Calculated properties

r2SCAN+rVV10 shifted to the HSE06 gap gives KMgAs (space group #129) a real part of the refractive index at 589 nm with the electric field perpendicular to c of 2.94 and a refractive index for 589 nm light polarised parallel to the c-axis of 2.79.
r2SCAN predicts that LiCmSe2 (space group I41/amd) has an average electron effective mass of 0.92 m₀.
r2SCAN predicts that Sr$_2$AuAl$_3$ (space group #69) has a stiffness matrix element C$_{11}$ of 36.6 GPa, a stiffness matrix element C$_{12}$ of 34.0 GPa, a stiffness matrix element C$_{13}$ of 36.8 GPa, a stiffness matrix element C$_{22}$ of 107 GPa, a stiffness matrix element C$_{23}$ of 32.3 GPa and a stiffness matrix element C$_{33}$ of 106 GPa.
r2SCAN with spin–orbit coupling predicts that Ta$_2$CoP (space group #11) has a Co orbital moment for magnetization along the b axis of 0.044 μ_B.
PBEsol gives a neutral aluminum vacancy defect (Vac$_\text{Al}$) in Sc$_2$Mn$_3$Al (space group #166) (24-atom cell, chemical potentials of the pure elements) an E$_f$ of 2.86 eV.
r2SCAN predicts that brownmillerite Ca$_2$Al$_2$O$_5$ has a percent change in lattice parameter a per 1% change in volume of 0.30, a percentage b-axis strain at 1% volumetric strain of 0.33 and a Δc/c (%) per 1% ΔV/V of 0.37.
r2SCAN+rVV10 shifted to the HSE06 gap gives Ru(HF$_2$)F$_3$ (space group #15) a refractive index n$_b$ at 589 nm of 1.60, a n (λ = 589 nm, E at 11° to a) of 1.80 and an index of refraction at 589 nm for light polarized 39° from the c-axis of 1.87.
r2SCAN gives Y$_2$Sc$_3$ (space group #166) a net magnetization of 0.24 T and a spin polarization at the Fermi level of 39 %.
r2SCAN gives the (11$\bar{2}$0) surface of δ-Pd$_2$Al$_3$ a work function Φ of 4.77 eV.
r2SCAN with spin–orbit coupling gives C$_{16}$H$_{10}$O$_2$S (space group #2) a valence-band spin-splitting energy of 0.00 meV, a k-linear spin-splitting coefficient of the valence band of 0.00 eV Å, a conduction-band spin splitting of 0.00 meV and a CB spin-splitting coefficient α of 0.00 eV Å.
r2SCAN+rVV10 predicts that PrYbSe3 (space group Cmcm) has a stiffness matrix element C$_{44}$ of 23.6 GPa, a stiffness matrix element C$_{55}$ of 28.2 GPa and a stiffness matrix element C$_{66}$ of 30.7 GPa.
r2SCAN gives FrZn$_2$HP$_2$O$_8$ (space group #64) a Zn 3d PDOS per atom integrated over occupied states of 9.9, a VBM-referenced center of mass of the occupied Zn 3d partial DOS of -3.92 eV, a H 1s PDOS per atom integrated over occupied states of 0.4, a VBM-referenced center of mass of the occupied H 1s partial DOS of -7.45 eV, a P 3p PDOS per atom integrated over occupied states of 1.1 and a VBM-referenced center of mass of the occupied P 3p partial DOS of -4.97 eV.